Within r2SCAN, intermetallic La6Zn5Sn [Cmmm] is found to have a nearest-neighbour La–Zn distance of 3.19 angstrom and a nearest-neighbour La–Sn distance of 3.32 angstrom.

Within r2SCAN+rVV10, Mg2MnTe3 [Cc] is found to have a 3d orbital population per Mn atom (occupied states) of 5.4, a normalized first moment of the occupied Mn 3d projected density of states about the VBM of -2.61 eV, a 5s orbital population per Te atom (occupied states) of 1.8, a normalized first moment of the occupied Te 5s projected density of states about the VBM of -10.18 eV, a 5p orbital population per Te atom (occupied states) of 5.2 and a normalized first moment of the occupied Te 5p projected density of states about the VBM of -1.71 eV.

The (101) surface of lanthanum manganese cobalt silicide LaMnCoSi2 [I-4m2] (Mn termination above Si and, on the other side, La termination above Co) was studied in r2SCAN, where its surface energy γ̄ (mean of top and bottom surfaces) equals 1.64 J m-2 and its average isotropic surface stress (positive = tensile) equals 1.0 N/m.

Within r2SCAN+rVV10, GaTeCl [Pnnm] is found to have a B/G of 1.45, a P-wave velocity VP of 3.09 km/s, a shear wave velocity of 1.85 km/s, a Debye sound velocity vD of 2.05 km/s, a ΘD of 199 K and a minimal lattice thermal conductivity (k_min) of 0.40 W/mK.

Within r2SCAN, intermetallic Sc6RhSn2 [P-62m] is found to have a saturation magnetisation μ_0M_s of 0.17 T and a spin polarisation at the Fermi level of 39 %.

Within r2SCAN+D3(BJ), a Cd_Lu center in C-type Lu2Si2O7 (1 of 6 replaced) is found to have a total magnetization of the cell of 1 μ_B and a largest atomic spin magnetic moment of 0.172 μ_B.

ReWMoNbSe8 [Pmm2] ((010) plane strained biaxially by +0.75%) was studied in GFN1-xTB (tight binding), where its mean atomic volume equals 19 Å3/atom.

Within r2SCAN, intermetallic VMnAl2 [F-43m] is found to have a mean atomic volume of 14 Å3/atom.

Within r2SCAN+rVV10, Au3SnBi3 [R-3] is found to have a mean atomic volume of 26 Å3/atom.

the barium iridium oxide Ba4Ir3O10 [Cmce] was studied in r2SCAN, where its F_vib including zero-point energy at 50 K equals 53 meV/atom, its F_vib including zero-point energy at 100 K equals 50 meV/atom, its F_vib including zero-point energy at 200 K equals 35 meV/atom, its F_vib including zero-point energy at 298 K equals 13 meV/atom, its F_vib including zero-point energy at 600 K equals -96 meV/atom and its F_vib including zero-point energy at 1000 K equals -296 meV/atom.

Electrons as charge carriers in zirconium cobalt phosphide ZrCoP [Pnma] was studied in r2SCAN with spin–orbit coupling (remark: The undoped crystal's own electrons and holes change the coefficient by 10 μV/K or more up to 10²⁰ per cm³ at 300 K, up to 10²¹ at 600 K and up to 10²¹ at 900 K, and the second set's often at heavier doping and lower temperature too. Those values hang on the overlap, and on giving electrons and holes the same relaxation time. r2SCAN can close a real gap. HSE06 gives these bands no gap), where its S at carrier concentration 1e+18 cm⁻³ and T = 300 K equals -18 μV/K, its S at carrier concentration 1e+19 cm⁻³ and T = 300 K equals -19 μV/K, its S at carrier concentration 1e+20 cm⁻³ and T = 300 K equals -25 μV/K and its S at carrier concentration 1e+21 cm⁻³ and T = 300 K equals -30 μV/K.

Fm-3m Ar(100) on Pnma SrCO3(101) was studied in r2SCAN+rVV10 with HSE06 band edges, where its valence band offset ΔEv (positive if lower in the substrate) equals -4.27 eV and its conduction band offset ΔEc (positive if lower in the substrate) equals -0.265 eV.

MoLi3O3F3 [R3] ((0001) plane strained biaxially by +2%) was studied in PBEsol, where its minimum optical phonon frequency ω_min at the Γ point (imaginary modes negative) equals 145.7 cm^-1, its mean high-frequency relative permittivity equals 2.955, its long-wavelength refractive index n∞ averaged over polarisation directions equals 1.719 and its birefringence (ne − no) equals -0.133.

Within r2SCAN shifted to the HSE06 gap, SrCPH6I3 [Pm] is found to have a refractive index (589 nm, 26° from c) of 1.83, a refractive index n along [010] at λ = 589 nm of 1.85 and a refractive index n at 22° from [100] (λ = 589 nm) of 1.86.

ZnCd2Te2Se [Cmc2_1] was studied in r2SCAN, where its theoretical band gap equals 1.3 eV.

Within r2SCAN+rVV10, Cu2CsI2Cl [P2_1/m] is found to have a Vzz at the Cs nucleus of 4.65 ×10²¹ V/m², a Cs-site field-gradient asymmetry parameter of 0.07, an abs(CQ) for Cs of 0.386 MHz, a highest Cs NQR frequency of 0.083 MHz, a Vzz at the Cu nucleus of -2.29 ×10²¹ V/m² and a Cu-site field-gradient asymmetry parameter of 0.79.